- Nb₄GeC₂Sb (space group #187): DFT (r2SCAN) (ρλ)_max (worst transport axis) 12.9 ×10⁻¹⁶ Ω m²
- YCu₄Ge₂ (space group #136): DFT (r2SCAN) (ρλ)_max (worst transport axis) 23.3 ×10⁻¹⁶ Ω m²
- CuMnTeS (space group #160): DFT (r2SCAN) (ρλ)_max (worst transport axis) 54.4 ×10⁻¹⁶ Ω m²
- HfZr₂Pd₄As₄ (space group #6): DFT (r2SCAN) (ρλ)_max (worst transport axis) 261 ×10⁻¹⁶ Ω m²